DFT results

Crystal	Symmetry	Theory	Remark	Result
cadmium telluride	-	r2SCAN	signs depend on the cell's orientation	SHG tensor component d14 69.5 pm/V
Rh7Ge	Fm-3m	r2SCAN	-	partial DOS of Rh 4d states at EF per eV and Rh atom 0.90; partial DOS of Ge 4s states at EF per eV and Ge atom 0.14; partial DOS of Ge 4p states at EF per eV and Ge atom 0.071
MgPt6Bi	P4/mmm, No. 123	r2SCAN	-	average interband ε₂ between 800 and 2500 nm 36
La2RhIn8	P4/mmm, No. 123	r2SCAN	-	Im ε_inter at ħω = 3 eV 9.5; Im ε_inter at ħω = 5 eV 7.9
BaLaSb	I4/mmm, No. 139	SCAN+rVV10	-	DOS within ~0.4 eV of EF 1.043 states/eV per atom
La2Y3Ru2	C2/c, No. 15	HSE06	-	mass per unit volume 6.40 g/cm3; E_hull (compound itself excluded from the hull) -15 meV/atom
La3Pd4Zn2	C2/m, No. 12	r2SCAN	-	shear modulus 15.0 GPa; tensile modulus 42.3 GPa; Poisson ratio (ν) 0.41; mass per unit volume 8.10 g/cm3; bulk modulus (K) 69.8 GPa; universal anisotropy index A^U 0.95
europium(III) chloride	P2_1/m, No. 11	PBEsol+U	without LO-TO splitting	top zone-centre optical mode 262 1/cm
Im-3m Nb(110)/P-62m CaAgAs(10-10), coincidence cell 2	-	r2SCAN+rVV10	this method failed a lab check: work of separation	work of separation 2.66 J/m²
Ti2WSi2	P4/mbm	HSE03	-	average volume per atom 15 Å^3/atom
Lu3TlN	Pm-3m	r2SCAN	-	Im ε_inter at ħω = 0.5 eV 0.02; Im ε_inter at ħω = 0.75 eV 0.00; Im ε_inter at ħω = 1 eV 1.5; Im ε_inter at ħω = 1.25 eV 5.9; Im ε_inter at ħω = 1.5 eV 12; Im ε_inter at ħω = 2 eV 26
Ac2NpO6	Pnnm, No. 58	r2SCAN	-	total magnetic moment per atom 0.1 Bohr magnetons per atom